Simulation summary

formula & symmetry & method & energy separation to the next valence band of the same spin [eV] \\
\hline
Ba₃Np₂O₉Zn & #164 & r2SCAN meta-GGA & 0.24 \\